First-principles data

| Crystal | Space group | Method | Remark | Result |
|---|---|---|---|---|
| BaYMg2Au4 | R-3m | r2SCAN | metallic, and in good metals electrons carry most of the heat | bulk over shear modulus 2.56; longitudinal sound speed 3.14 km/s; transverse sound speed 1.59 km/s; mean sound speed 1.79 km/s; Debye temperature 185 K; minimum lattice thermal conductivity 0.42 W/(m K) |
| Mg6 Pb2 Si1 (013) | Immm, #71 | r2SCAN | - | surface energy 0.53 J/m2 |
| a-As–Sb–Se (27 at.% As, 23 at.% Sb and 50 at.% Se) | - | r2SCAN+rVV10 | a learned potential made the glass | density 4.974 g/cm³; Young's modulus 19.008 GPa; mean coordination 2.573; mean bond length 2.561 Å; formation energy -0.085 eV/atom |
| ordered LaNi$_{2}$Ga$_{0.5}$Al$_{0.5}$ | P$\bar{3}$m1, #164 | r2SCAN | metallic, and in good metals electrons carry most of the heat | bulk over shear modulus 2.61; longitudinal sound speed 4.42 km/s; transverse sound speed 2.23 km/s; mean sound speed 2.50 km/s; Debye temperature 282 K; minimum lattice thermal conductivity 0.71 W/(m K) |